The 193Ir Mössbauer spectrum of orthorhombic NbIrZn2 in Pmmn was studied in r²SCAN, where its isomer shift at Ir nuclei with respect to a metallic Ir absorber equals 1.40 mm/s. Within r²SCAN+rVV10, the 193Ir Mössbauer spectrum of Ba4IrCuZn2 in P-6m2 is found to have an isomer shift at Ir nuclei with respect to a metallic Ir absorber of 1.44 mm/s. Within r²SCAN, the 193Ir Mössbauer spectrum of hexagonal Ni5Ir in P-62m is found to have an isomer shift at Ir nuclei with respect to a metallic Ir absorber of 0.99 mm/s. Within r²SCAN, the 193Ir Mössbauer spectrum of tetragonal Ti3IrPd2 in P4/mmm is found to have an isomer shift at Ir nuclei with respect to a metallic Ir absorber of 1.47 mm/s. Within r²SCAN, the 193Ir Mössbauer spectrum of orthorhombic ScIrSb in Pnma is found to have an isomer shift at Ir nuclei with respect to a metallic Ir absorber of 0.16 mm/s. Within r²SCAN, the 193Ir Mössbauer spectrum of orthorhombic V3Rh2Ir in Ima2 is found to have an isomer shift at Ir nuclei with respect to a metallic Ir absorber of 1.41 mm/s. Within r²SCAN, the 193Ir Mössbauer spectrum of orthorhombic Sc2NiIrIn4 in Amm2 is found to have an isomer shift at Ir nuclei with respect to a metallic Ir absorber of 0.15 mm/s. The 193Ir Mössbauer spectrum of tetragonal CaIrGa5 in P4/mmm was studied in r²SCAN, where its isomer shift at Ir nuclei with respect to a metallic Ir absorber equals 0.13 mm/s. The 193Ir Mössbauer spectrum of rhombohedral AgIrF6 in R-3 was studied in r²SCAN, where its isomer shift at Ir nuclei with respect to a metallic Ir absorber equals -0.76 mm/s. Within r²SCAN+rVV10, the 193Ir Mössbauer spectrum of monoclinic La6IrP2S3 in C2/m is found to have an isomer shift at Ir nuclei with respect to a metallic Ir absorber of 3.77 mm/s. Within r²SCAN, the 193Ir Mössbauer spectrum of hexagonal Sc3IrAl3Si2 in P-62m is found to have an isomer shift at Ir nuclei with respect to a metallic Ir absorber of 1.00 mm/s. The 193Ir Mössbauer spectrum of cubic HfZrRuIr in F-43m was studied in r²SCAN, where its isomer shift at Ir nuclei with respect to a metallic Ir absorber equals 1.55 mm/s and its iridium quadrupole splitting Δ equals 0.00 mm/s. The 193Ir Mössbauer spectrum of orthorhombic V12IrPt3 in Pmmm was studied in r²SCAN, where its isomer shift at Ir nuclei with respect to a metallic Ir absorber equals 2.38 mm/s. The 193Ir Mössbauer spectrum of tetragonal Sr2MnIrO6 in I4/m was studied in r²SCAN, where its isomer shift at Ir nuclei with respect to a metallic Ir absorber equals -0.19 mm/s. Within r²SCAN, the 193Ir Mössbauer spectrum of Mg4NiIrIn2 in P-6m2 is found to have an isomer shift at Ir nuclei with respect to a metallic Ir absorber of 0.22 mm/s. Within r²SCAN+rVV10, the 193Ir Mössbauer spectrum of tetragonal LaIrIn2Te in P4/mmm is found to have an isomer shift at Ir nuclei with respect to a metallic Ir absorber of 1.29 mm/s. The 193Ir Mössbauer spectrum of rhombohedral La2AgIrO6 in R-3 was studied in r²SCAN, where its isomer shift at Ir nuclei with respect to a metallic Ir absorber equals -0.12 mm/s. Within r²SCAN, the 193Ir Mössbauer spectrum of monoclinic Sc6IrGa3 in P2_1/m is found to have an isomer shift at Ir nuclei with respect to a metallic Ir absorber of 1.77 mm/s. The 193Ir Mössbauer spectrum of cubic TaMnIrGa in F-43m was studied in r²SCAN, where its isomer shift at Ir nuclei with respect to a metallic Ir absorber equals 0.54 mm/s and its iridium quadrupole splitting Δ equals 0.00 mm/s. The 193Ir Mössbauer spectrum of monoclinic NiIr2F8 in C2/m was studied in r²SCAN, where its isomer shift at Ir nuclei with respect to a metallic Ir absorber equals -1.54 mm/s. The 193Ir Mössbauer spectrum of cubic Ti2IrPd in Fm-3m was studied in r²SCAN, where its isomer shift at Ir nuclei with respect to a metallic Ir absorber equals 2.20 mm/s and its iridium quadrupole splitting Δ equals 0.00 mm/s. The 193Ir Mössbauer spectrum of rhombohedral ScIr3Ge7 in R-3c was studied in r²SCAN, where its isomer shift at Ir nuclei with respect to a metallic Ir absorber equals -0.22 mm/s. The 193Ir Mössbauer spectrum of IrZnIn2 in P63/mmc was studied in r²SCAN, where its isomer shift at Ir nuclei with respect to a metallic Ir absorber equals -0.61 mm/s. Within r²SCAN, the 193Ir Mössbauer spectrum of tetragonal Lu5Ir4Ge10 in P4/mbm is found to have an isomer shift at Ir nuclei with respect to a metallic Ir absorber of -0.03 mm/s.